According to r²SCAN, tetragonal CrCu2FeS4 (No. 82) has a cell volume V of 289.4 Å³ and a number of formula units Z of 2. According to r²SCAN, rhombohedral Ni3Se2SnTl (No. 166) has a unit cell volume (hexagonal axes) of 373.8 Å³, a number of formula units Z of 3 and a volume per atom of 17.80 Å³. According to r²SCAN, monoclinic Nb3W2 (No. 12) has a cell volume of 340.0 Å³ and a number of formula units Z of 4. According to r²SCAN+rVV10, In4Ga3O9(AsO4) (R-3) has a volume of the conventional unit cell (hexagonal axes, 126 atoms) of 1438 Å³.